Calculated properties

Q: What does r²SCAN give for W$_3$MnB$_4$ (No. 38)?
A: The mass density is 13.52 g/cc, the energy above the lowest-energy combination of other phases is 18 meV atom⁻¹, the cohesive energy is 6.88 eV atom⁻¹ and the DOS(E$_F$) is 0.36 per eV per atom.